Calculated properties

[HSE06] Bi₈SiF₆ (P422, no. 89): calculated electronic band gap = 0.79 eV
[r2SCAN+rVV10] RbKNbCl6 (P-31c): formation energy from the elements = -1.91 eV atom⁻¹
[r²SCAN] Ta₄W₃Ru (Pmmm, no. 47): Ru-site V_zz = 7.69 ×10²¹ V/m², asymmetry parameter of the electric field gradient at Ru = 0.17, Ru NQCC (absolute value) = 85.6 MHz, highest NQR transition frequency for Ru = 25.5 MHz
[r²SCAN] wurtzite beryllium oxide, oxygen divacancy (remark: v_O–v_O(+4) may not be converged): metastable trap level E_t − E_v (4+/3+) = 1.94 eV